Formula & Symmetry & Method & Result \\
\hline
LaPdSiN & P4/nmm, no. 129 & PBEsol & unit-cell volume 130.5 Å³; number of formula units Z 2; volume per atom 16.31 Å³ \\
elpasolite K2LiAlF6 & - & r²SCAN & unit-cell volume (Z = 4) 474.1 Å³ \\
ZrPtPb & F-43m, no. 216 & LDA & unit-cell volume 258.6 Å³; number of atoms in the cell 12 \\
Ta2NbN3 & P-6, no. 174 & PET-OMAD-S (machine-learned potential) & unit-cell volume 67.66 Å³; number of atoms in the cell 6 \\